First-principles data

compound	symmetry	method	remark	result
RbSnH	Ama2, No. 40	r2SCAN meta-GGA	-	unit-cell volume (12 atoms) 369.4 Å³
2H-GaSb	-	r2SCAN meta-GGA	-	unit-cell volume 115.3 Å³; number of atoms in the cell 4
NbSSe	P6̄m2, No. 187	PBE+D3(BJ)	-	unit-cell volume (12 atoms) 231.7 Å³
Cu₂CdHfSe₄	Fmm2, No. 42	DFT (PBEsol)	-	unit-cell volume (Z = 4) 760.2 Å³
NbIr	P4/mmm	DFT (PBEsol)	-	unit-cell volume (2 atoms) 31.11 Å³
Al₆N₅P	P3m1, No. 156	DFT (PBEsol)	-	unit-cell volume (12 atoms) 141.0 Å³; volume per atom 11.75 Å³
Ga4PAs3	Cm	GFN1-xTB (tight binding)	-	unit-cell volume 377.7 Å³; number of atoms in the cell 16
LuNaSSe	I4₁md, No. 109	r2SCAN meta-GGA	-	unit-cell volume (16 atoms) 360.6 Å³
MgPt₃Ga₃	R3̄, No. 148	r2SCAN meta-GGA	-	unit-cell volume (hexagonal axes) 683.3 Å³; number of formula units Z 6
LaAgZn₃	Cmcm, No. 63	r2SCAN meta-GGA	-	unit-cell volume (Z = 4) 403.2 Å³
MnTaBr₆	P3̄1m, No. 162	r2SCAN+U	-	unit-cell volume 256.6 Å³; number of atoms in the cell 8
Cu₂₆Pb	Fm3̄m, No. 225	r2SCAN meta-GGA	-	unit-cell volume 1294 Å³; number of formula units Z 4
Cd₄SeS₃	P4̄3m, No. 215	Stillinger-Weber (force field)	-	unit-cell volume 204.2 Å³; number of formula units Z 1
NiAg₂Cu₃Ir	Cm, No. 8	DFT (PBEsol)	-	unit-cell volume (Z = 2) 184.3 Å³
Sr₂MnHgO₂Se₂	Cm, No. 8	HSE06 hybrid DFT	-	unit-cell volume 361.0 Å³; number of formula units Z 2
Zr₃I₄Br₂	Cm, No. 8	vdW-DF-cx	-	unit-cell volume 509.9 Å³; number of atoms in the cell 18
Sc7Zr2S11	P-1	r2SCAN+rVV10	-	unit-cell volume 380.8 Å³; number of atoms in the cell 20
ScSbS	P4/nmm, No. 129	DFT (PBEsol)	-	unit-cell volume (Z = 2) 126.6 Å³; volume per atom 21.09 Å³
YCoSi₂	Cmcm, No. 63	r2SCAN meta-GGA	-	unit-cell volume (Z = 4) 257.8 Å³
Cu₃Nb₂O₈	P1̄, No. 2	HSE12s	not the ground state	unit-cell volume (Z = 1) 148.5 Å³; volume per atom 11.42 Å³
Pr₆Pd₁₃Cd₄	Im3̄m, No. 229	r2SCAN meta-GGA	-	unit-cell volume 951.3 Å³; number of formula units Z 2
KAlMo2O8	P-3m1	DFT (PBEsol)	-	unit-cell volume (Z = 1) 189.0 Å³; volume per atom 15.75 Å³
Ru3Ir3Co	R3m	r2SCAN meta-GGA	-	unit-cell volume (hexagonal axes) 283.9 Å³; number of formula units Z 3
Ba2As	Fm-3m	PET-OMat-S (machine-learned potential)	-	unit-cell volume 491.0 Å³; number of atoms in the cell 12
Nb₆IrRh	Pm3̄, No. 200	DFT (PBEsol)	-	unit-cell volume 133.3 Å³; number of atoms in the cell 8
Mn₂TlS₂	I4/mmm, No. 139	PET-OMat-S (machine-learned potential)	doubtful: it relaxed to a cell whose proportions differ from the given one's by over 8%	unit-cell volume (Z = 2) 190.2 Å³
AlGaTe₂	P4/nmm, No. 129	r2SCAN meta-GGA	-	unit-cell volume 200.9 Å³; number of formula units Z 2
Al₅P₂As₂Bi	R3m, No. 160	HSE06 hybrid DFT	-	unit-cell volume (hexagonal axes, Z = 3) 704.3 Å³
NaLi₂S₃	Amm2, No. 38	PET-OMat-S (machine-learned potential)	-	unit-cell volume (Z = 4) 465.4 Å³
CaC2-type LuC₂	-	DFT (PBE)	-	unit-cell volume 77.04 Å³; number of formula units Z 2
Ta₄V₄Pd	Cm, No. 8	DFT (PBEsol)	-	unit-cell volume 274.5 Å³; number of atoms in the cell 18
InGa₂AlAs₄	Amm2, No. 38	PBEsol+D3(BJ)	-	unit-cell volume (16 atoms) 376.5 Å³